Simulation summary

rhombohedral SrMgSbI in R-3m, No. 166, 121Sb Mössbauer resonance by r2SCAN+rVV10 -> δ_IS (Sb, rel. to InSb) 1.64 mm/s, quadrupolar coupling constant at the Sb nucleus 0.27 mm/s, electric field gradient V_zz at Sb -0.61 ×10²¹ V/m², asymmetry parameter of the electric field gradient at Sb 0.00
trigonal Mn3SeI7 in P3m1, No. 156 by r2SCAN+U+rVV10 -> computed energy gap 0.0 eV